orthorhombic lanthanum dititanate (Cmc2$_{1}$), conduction electrons by r2SCAN + SOC -> peak relaxation-time-normalized power factor at room temperature 7.7 ×10¹⁰ W/(m K² s), peak relaxation-time-normalized power factor at 600 K 18 ×10¹⁰ W/(m K² s), peak relaxation-time-normalized power factor at 900 K 26 ×10¹⁰ W/(m K² s)